r²SCAN+rVV10 predicts that Sn3 Te1 [P4/mmm] has an energy above hull of 67 meV/atom, a cohesive energy of 3.30 eV/atom, a states at Fermi level of 0.37 per eV per atom, an unenhanced Sommerfeld coefficient of 3.52 mJ/(mol K²), a density of 6.81 g/cm³ and a formation energy with spin-orbit coupling of -0.068 eV/atom.
r2SCAN predicts that Al1 C1 Sc2 Sn1 [P4/mmm] has an energy above hull of 82 meV/atom, a cohesive energy of 5.11 eV/atom, a states at Fermi level of 0.49 per eV per atom, an unenhanced Sommerfeld coefficient of 5.75 mJ/(mol K²), a density of 4.82 g/cm³ and a formation energy with spin-orbit coupling of -0.606 eV/atom.
r2SCAN predicts that LaPt3S4 [Pm-3n] has an energy above hull of 49 meV/atom, a cohesive energy of 5.18 eV/atom, a states at Fermi level of 0.45 per eV per atom, an unenhanced Sommerfeld coefficient of 8.56 mJ/(mol K²), a density of 9.27 g/cm³ and a formation energy with spin-orbit coupling of -1.056 eV/atom.
r2SCAN gives Al3 Ca1 Mg9 [C2/m] an energy above hull of 35 meV/atom, a cohesive energy of 2.23 eV/atom, a states at Fermi level of 0.40 per eV per atom, an unenhanced Sommerfeld coefficient of 12.2 mJ/(mol K²) and a density of 1.96 g/cm³.
r2SCAN gives Au1 Cu4 Pd15 [P4/mmm] an energy above hull of 1 meV/atom, a cohesive energy of 4.08 eV/atom, a states at Fermi level of 1.09 per eV per atom, an unenhanced Sommerfeld coefficient of 51.4 mJ/(mol K²), a density of 11.79 g/cm³ and a formation energy with spin-orbit coupling of -0.062 eV/atom.
r2SCAN predicts that Cr2 Fe1 Ir3 [Cmmm] has an energy above hull of 0.0 meV/atom, a cohesive energy of 5.76 eV/atom, a states at Fermi level of 0.64 per eV per atom, an unenhanced Sommerfeld coefficient of 9.00 mJ/(mol K²), a density of 15.19 g/cm³ and a formation energy with spin-orbit coupling of -0.253 eV/atom.
r2SCAN gives La1 Mg2 Sc1 [P4/mmm] an energy above hull of 54 meV/atom, a cohesive energy of 2.90 eV/atom, a states at Fermi level of 0.97 per eV per atom, an unenhanced Sommerfeld coefficient of 9.16 mJ/(mol K²) and a density of 3.54 g/cm³.
r²SCAN+rVV10 predicts that Au2 Eu1 Sb2 Sr1 [P-3m1] has an energy above hull of 1 meV/atom, a cohesive energy of 3.92 eV/atom, a states at Fermi level of 0.11 per eV per atom, an unenhanced Sommerfeld coefficient of 1.56 mJ/(mol K²), a density of 8.99 g/cm³ and a formation energy with spin-orbit coupling of -0.999 eV/atom.
r2SCAN predicts that Au2 Ir1 Zn5 [I4/mmm] has an energy above hull of 34 meV/atom, a cohesive energy of 2.89 eV/atom, a states at Fermi level of 0.24 per eV per atom, an unenhanced Sommerfeld coefficient of 4.48 mJ/(mol K²), a density of 12.93 g/cm³ and a formation energy with spin-orbit coupling of -0.219 eV/atom.
r2SCAN predicts that ordered TaW<sub>2.5</sub>Mo<sub>2.5</sub> [C2/m] has an energy above hull of 27 meV/atom, a cohesive energy of 7.07 eV/atom, a states at Fermi level of 0.42 per eV per atom, an unenhanced Sommerfeld coefficient of 6.00 mJ/(mol K²), a density of 15.16 g/cm³ and a formation energy with spin-orbit coupling of -0.070 eV/atom.
r2SCAN predicts that Fe1 Ni6 Rh1 [P4/mmm] has an energy above hull of 29 meV/atom, a cohesive energy of 4.79 eV/atom, a states at Fermi level of 0.99 per eV per atom, an unenhanced Sommerfeld coefficient of 18.64 mJ/(mol K²) and a density of 9.46 g/cm³.
r²SCAN+rVV10 predicts that Br2 Pa2 S1 [R-3m] has an energy above hull of 34 meV/atom, a cohesive energy of 5.49 eV/atom, a states at Fermi level of 0.16 per eV per atom, an unenhanced Sommerfeld coefficient of 1.90 mJ/(mol K²), a density of 8.18 g/cm³ and a formation energy with spin-orbit coupling of -1.536 eV/atom.
r2SCAN predicts that Ti4Ni4Ge7 [I4/mmm] has an energy above hull of 83 meV/atom, a cohesive energy of 4.82 eV/atom, a states at Fermi level of 0.54 per eV per atom, an unenhanced Sommerfeld coefficient of 18.9 mJ/(mol K²) and a density of 7.41 g/cm³.
r2SCAN predicts that As1 N1 Sc3 [Cmcm] has an energy above hull of 42 meV/atom, a cohesive energy of 5.45 eV/atom, a states at Fermi level of 0.62 per eV per atom, an unenhanced Sommerfeld coefficient of 7.30 mJ/(mol K²) and a density of 4.52 g/cm³.
r2SCAN gives Li4 Pb1 Pt2 Sn1 [P-4m2] an energy above hull of 0.0 meV/atom, a cohesive energy of 3.58 eV/atom, a states at Fermi level of 0.33 per eV per atom, an unenhanced Sommerfeld coefficient of 6.16 mJ/(mol K²), a density of 9.50 g/cm³ and a formation energy with spin-orbit coupling of -0.586 eV/atom.
r2SCAN predicts that La1 Pd4 Sb2 [P4<sub>2</sub>/mnm] has an energy above hull of 24 meV/atom, a cohesive energy of 4.41 eV/atom, a states at Fermi level of 0.51 per eV per atom, an unenhanced Sommerfeld coefficient of 8.40 mJ/(mol K²), a density of 9.59 g/cm³ and a formation energy with spin-orbit coupling of -0.773 eV/atom.